Task: estimate the r²SCAN+rVV10 result for F-43m LiAlGe(110) on Imma Zn2SnO4(010) [spinel (110)].
Answer: separation work 2.77 J/m2, minimum interfacial distance 1.78 Å and interface dipole potential -0.16 eV

Q: What does r²SCAN+rVV10 give for the TaB2(0001)/ThN(100) interface?
A: The separation work is 3.46 J/m2, the minimum interfacial distance is 2.74 Å and the work function difference (TaB2 minus ThN) is 4.02 eV.

Task: estimate the r²SCAN+rVV10 result for the TaC(100)/LaCd(100) interface.
Answer: separation work 2.06 J/m2, minimum interfacial distance 2.62 Å and work function difference (TaC minus LaCd) 0.707 eV

Task: estimate the r²SCAN+rVV10 result for a La(001)/C(111) (diamond structure) stack (remark: this method failed its lab check).
Answer: ideal work of separation (W_sep) 2.09 J/m2, metal–substrate work of adhesion W_a (not exceeding 2σ_metal) 1.68 J/m2 and equilibrium wetting angle θ_eq 0 deg
Measurements on La on C (graphite) find a work of adhesion of 1.22 J/m² (1173 K, liquid metal, contact angle).

Q: What does r²SCAN+rVV10 give for the BaWO4(001)/BaZnOS(010) interface?
A: The separation work is 0.560 J/m2, the minimum interfacial distance is 2.81 Å and the interface dipole potential is -0.296 eV.

Task: estimate the r²SCAN+rVV10 result for the YScO3(110)/ilmenite-type CaSnO3(0001) interface.
Answer: separation work 1.65 J/m2, minimum interfacial distance 2.22 Å and interface dipole potential 1.31 eV

Q: What does r²SCAN+rVV10 give for F-43m SiGe(110) on Fm-3m CaF2(110)?
A: The separation work is 0.82 J/m2, the minimum interfacial distance is 1.79 Å and the interface dipole potential is 3.73 eV.

Task: estimate the r²SCAN+rVV10 result for the ThGe(100)/Cr3Si(100) interface.
Answer: separation work 3.77 J/m2, minimum interfacial distance 2.63 Å and work function difference (ThGe minus Cr3Si) -0.146 eV

Q: What does r²SCAN+rVV10 give for the MgI2(0001)/WS2(0001) interface?
A: The separation work is 0.225 J/m2, the minimum interfacial distance is 3.68 Å and the interface dipole potential is -0.100 eV.

Q: What does r²SCAN+rVV10 give for the Co2B(211)/As2Te3(201) interface (remark: this method failed a lab check: work of separation)?
A: The separation work is 1.75 J/m2.

Task: estimate the r²SCAN+rVV10 result for the Os(0001)/Y2SiO5(11-1) interface (remark: this method failed a lab check: work of separation).
Answer: separation work 1.33 J/m2

Q: What does r²SCAN+rVV10 give for a Cr(110)/MgSiN2(100) (β-NaFeO2 type) stack (remark: this method failed its lab check)?
A: The ideal work of separation (W_sep) is 2.66 J/m2, the metal–substrate work of adhesion W_a (not exceeding 2σ_metal) is 2.66 J/m2 and the equilibrium wetting angle θ_eq is 99 deg.